Calculated properties

Within DFT (r2SCAN), TiNb5Ru10B4 (P4/m) is found to have a shear modulus μ of 158 GPa, a Young's modulus (Y) of 399 GPa, a Poisson's ratio ν of 0.27, a density ρ of 9.92 g/cm^3, a B of 284 GPa and an A^U of 0.03.